DFT results

[r2SCAN+rVV10 shifted to the HSE06 gap] Ba2 Cd2 Sb4 Th1 [C2/m, #12]: long-wavelength index of refraction = 3.84, optical permittivity ε_opt = 14.7, refractive index at 589 nm = 4.32, Δn(λ → ∞) = 0.199, optical birefringence at 589 nm = 0.984, optical absorption edge at 1 μm⁻¹ (direct transitions only) = 0.58 eV
[r2SCAN shifted to the HSE06 gap] Ce1 Li3 Pu2 Se6 [C2/m, #12]: long-wavelength index of refraction = 2.33, optical permittivity ε_opt = 5.41, refractive index at 589 nm = 2.44, Δn(λ → ∞) = 0.159, optical birefringence at 589 nm = 0.203, optical absorption edge at 1 μm⁻¹ (direct transitions only) = 2.49 eV
[r2SCAN shifted to the HSE06 gap] Cd1 Ce2 N2 Se2 [P42/nmc, #137]: long-wavelength index of refraction = 3.01, optical permittivity ε_opt = 9.06, refractive index at 589 nm = 3.77, Δn(λ → ∞) = 0.135, optical birefringence at 589 nm = 0.267, optical absorption edge at 1 μm⁻¹ (direct transitions only) = 1.93 eV
[r2SCAN+rVV10 shifted to the HSE06 gap] NaCuZrTe3 [Pnma]: long-wavelength index of refraction = 3.46, optical permittivity ε_opt = 11.9, refractive index at 589 nm = 4.11, Δn(λ → ∞) = 0.749, optical birefringence at 589 nm = 1.159, optical absorption edge at 1 μm⁻¹ (direct transitions only) = 0.74 eV
[r2SCAN+rVV10 shifted to the HSE06 gap] B1 Na2 Rb1 S3 [Pmmn, #59]: long-wavelength index of refraction = 1.87, optical permittivity ε_opt = 3.50, refractive index at 589 nm = 1.93, Δn(λ → ∞) = 0.202, optical birefringence at 589 nm = 0.237, Abbe's number = 21
[r2SCAN+U shifted to the HSE06 gap] F7 In1 Mn1 Zr1 [Cmcm, #63]: long-wavelength index of refraction = 1.67, optical permittivity ε_opt = 2.78, refractive index at 589 nm = 1.70, Δn(λ → ∞) = 0.015, optical birefringence at 589 nm = 0.018, Abbe's number = 31
[r2SCAN+rVV10 shifted to the HSE06 gap] Cu3 La1 Te3 [R-3, #148]: long-wavelength index of refraction = 3.32, optical permittivity ε_opt = 11.0, refractive index at 589 nm = 4.67, Δn(λ → ∞) = 0.126, optical birefringence at 589 nm = 0.411, optical absorption edge at 1 μm⁻¹ (direct transitions only) = 1.85 eV
[r2SCAN shifted to the HSE06 gap] Ba1 O12 Sr3 Ti4 [I4mm, #107]: long-wavelength index of refraction = 2.22, optical permittivity ε_opt = 4.93, refractive index at 589 nm = 2.30, Δn(λ → ∞) = 0.025, optical birefringence at 589 nm = 0.037, Abbe's number = 20